Compound & Symmetry & Functional & Result \\
\hline
TlNiIO6 & P312 & DFT-r2SCAN & energy above the hull (EAH) 0.0 meV atom⁻¹; energy of cohesion 3.44 eV per atom; N(EF) 0.07 per eV per atom; γ_band 1.44 mJ/(mol K²); density 7.41 g/cm3; formation energy with SOC -0.638 eV per atom \\
monoclinic Mg4SnB2 & Cm & PET-MAD, harmonic, on a structure that the potential relaxed and DFT didn't & ω_upper/ω_lower of the lowest phonon gap (MLIP, 1 if none) 1; zero-point energy from a machine-learned potential 50.7 meV atom⁻¹; vibrational entropy at 298 K from a machine-learning potential 175.7 J/(mol K) \\
Fe4Ni5Pt4 & I4/m & DFT-r2SCAN & energy above the hull (EAH) 60 meV atom⁻¹; energy of cohesion 5.18 eV per atom; N(EF) 0.48 per eV per atom; γ_band 14.7 mJ/(mol K²); density 13.06 g/cm3; formation energy with SOC -0.197 eV per atom \\
triclinic Ni7PtGe8 & P-1 & r2SCAN, harmonic & r2SCAN vibrational entropy at 298 K 504 J/(mol K); highest Γ-point phonon frequency without LO-TO splitting (r2SCAN) 278 1/cm; phonon ω_min (r2SCAN, negative if imaginary, else 0) 0 1/cm; lowest optical phonon frequency ω_opt(Γ) in r2SCAN (< 0 if imaginary) 77 1/cm; ⟨ωph⟩ (r2SCAN) 177 1/cm; zero-point energy (r2SCAN) 32.9 meV atom⁻¹ \\
Mg2SnSiN4 & I-42m & DFT-r2SCAN & constant-volume heat capacity at 50 K 11.2 J/(mol K); constant-volume heat capacity at 100 K 38.4 J/(mol K); constant-volume heat capacity at 200 K 93.6 J/(mol K); constant-volume heat capacity at 298 K 132.8 J/(mol K); constant-volume heat capacity at 600 K 177.6 J/(mol K); constant-volume heat capacity at 1000 K 191.2 J/(mol K) \\
hexagonal CeZnTl & P63/mmc & DFT-r2SCAN & energy above the hull (EAH) 40 meV atom⁻¹; energy of cohesion 2.90 eV per atom; N(EF) 0.34 per eV per atom; γ_band 2.43 mJ/(mol K²); density 9.02 g/cm3; formation energy with SOC -0.426 eV per atom \\
Pd5Au5In2 & C2/m & DFT-r2SCAN & energy above the hull (EAH) 31 meV atom⁻¹; energy of cohesion 3.85 eV per atom; N(EF) 0.33 per eV per atom; γ_band 9.4 mJ/(mol K²); density 14.47 g/cm3; formation energy with SOC -0.321 eV per atom \\
Ba2PtZn & Amm2 & DFT-r2SCAN & energy above the hull (EAH) 43 meV atom⁻¹; energy of cohesion 3.38 eV per atom; N(EF) 0.67 per eV per atom; γ_band 6.32 mJ/(mol K²); density 6.74 g/cm3; formation energy with SOC -0.550 eV per atom \\
Ba8RhCu2 & C2/m & r2SCAN+rVV10 & energy above the hull (EAH) 60 meV atom⁻¹; energy of cohesion 2.93 eV per atom; N(EF) 0.60 per eV per atom; γ_band 15.6 mJ/(mol K²); density 4.16 g/cm3 \\
orthorhombic Sc11Ag4Al9 & Cmmm & DFT-r2SCAN & energy above the hull (EAH) 32 meV atom⁻¹; energy of cohesion 4.07 eV per atom; N(EF) 0.55 per eV per atom; γ_band 31.2 mJ/(mol K²); density 4.16 g/cm3 \\
tetragonal HfCuGe & I4/mmm & DFT-r2SCAN & constant-volume heat capacity at 50 K 21.6 J/(mol K); constant-volume heat capacity at 100 K 49.2 J/(mol K); constant-volume heat capacity at 200 K 66.6 J/(mol K); constant-volume heat capacity at 298 K 70.8 J/(mol K); constant-volume heat capacity at 600 K 73.8 J/(mol K); constant-volume heat capacity at 1000 K 74.4 J/(mol K) \\
orthorhombic KVOF3 & Pnma & r2SCAN+U & vibrational entropy S_vib at T = 50 K 12.6 J/(mol K); vibrational entropy S_vib at T = 100 K 45.0 J/(mol K); vibrational entropy S_vib at T = 200 K 105.0 J/(mol K); vibrational entropy S_vib at T = 298 K 150.6 J/(mol K); vibrational entropy S_vib at T = 600 K 244.2 J/(mol K); vibrational entropy S_vib at T = 1000 K 317.4 J/(mol K) \\